Crystal, Space group, Case, Theory, Remark, Result
Mg2V4B9, #166, -, r²SCAN, -, V/N 9.2 Å³/atom
BiCdS2Br, #12, "antisite Bi on the Cd sublattice (BiCd), 2c site (0, 0, 0.5), most favorable growth conditions for this defect", r2SCAN with HSE06 band edges, further charges may be stable, E_form (E_F at midgap) -0.20 eV
Li3Tm2ScSe6, #12, -, r2SCAN shifted to the HSE06 gap, -, refractive index at 589 nm normal to the ab plane 2.56; refractive index n along [010] at λ = 589 nm 2.75; index of refraction along a at a wavelength of 589 nm 2.75
Er2Fe3Si5, #128, -, r²SCAN, -, V/N 14.3 Å³/atom
KCo2Se2, I4/mmm, -, r²SCAN, -, G-modulus 24.8 GPa; Young's modulus 62.1 GPa; Poisson's coefficient ν 0.25; density ρ 5.01 g/cm³; modulus of hydrostatic compression 40.6 GPa; universal elastic anisotropy (A_U) 0.42
Sr4AlSn8, #25, -, r²SCAN, -, DOS(E_F) 0.47 per eV per atom
C12H7N3OS, Cc, -, r2SCAN+rVV10, -, G-modulus 6.4 GPa; Young's modulus 16.5 GPa; Poisson's coefficient ν 0.29; density ρ 1.52 g/cm³; modulus of hydrostatic compression 12.6 GPa; universal elastic anisotropy (A_U) 1.5
RbYO2, #166, -, r²SCAN, -, conduction-band effective mass 0.60 m0